First-principles data

| crystal | space group | functional | result |
|---|---|---|---|
| monoclinic CdGaIBr4 | C2/m, #12 | r2SCAN+rVV10 | occupied I 5p band center relative to the valence band maximum -1.43 eV; bromine 4p occupation number per atom 5.4; occupied Br 4p band center relative to the valence band maximum -1.98 eV |
| monoclinic K3LaBi2Te6 | C2/m, #12 | r2SCAN+rVV10 | occupied Bi 6s band center relative to the valence band maximum -10.06 eV; bismuth 6p occupation number per atom 2.5; tellurium 5s occupation number per atom 1.8; occupied Te 5s band center relative to the valence band maximum -9.64 eV; tellurium 5p occupation number per atom 4.7; occupied Te 5p band center relative to the valence band maximum -1.13 eV |
| monoclinic Cs2Sn3I8 | C2/m, #12 | r2SCAN+rVV10 | occupied I 5p band center relative to the valence band maximum -1.74 eV |
| orthorhombic K2Be3SiAs4 | C222, #21 | r²SCAN | occupied As 4p band center relative to the valence band maximum -2.78 eV |
| monoclinic LaAtBr2 | P2_1/m, #11 | r2SCAN+rVV10 | occupied Br 4p band center relative to the valence band maximum -2.63 eV |
| cubic K3SbTe3 | P2_13, #198 | r2SCAN+rVV10 | occupied Te 5s band center relative to the valence band maximum -9.68 eV; tellurium 5p occupation number per atom 4.9; occupied Te 5p band center relative to the valence band maximum -1.01 eV |
| trigonal LiTlRuBr6 | P312, #149 | r2SCAN+rVV10 | occupied Br 4p band center relative to the valence band maximum -2.38 eV |
| tetragonal Cs2PbBr2Cl4 | I4/mmm, #139 | r2SCAN+rVV10 | occupied Br 4p band center relative to the valence band maximum -0.93 eV; chlorine 3p occupation number per atom 5.5; occupied Cl 3p band center relative to the valence band maximum -1.34 eV |
| orthorhombic Ag3SbSe4 | Pmn2_1, #31 | r2SCAN+rVV10 | occupied Se 4p band center relative to the valence band maximum -2.91 eV |
| trigonal TlNiInBr6 | P312, #149 | r2SCAN+U+rVV10 | occupied In 5s band center relative to the valence band maximum -6.16 eV; indium 5p occupation number per atom 1.5; bromine 4p occupation number per atom 5.4; occupied Br 4p band center relative to the valence band maximum -1.96 eV |
| triclinic Ag2NbV2S6 | P-1, #2 | r²SCAN | occupied S 3p band center relative to the valence band maximum -3.80 eV |
| orthorhombic CsGdZnS3 | Cmcm, #63 | r2SCAN+rVV10 | occupied Zn 3d band center relative to the valence band maximum -6.04 eV; sulfur 3p occupation number per atom 5.0; occupied S 3p band center relative to the valence band maximum -1.61 eV |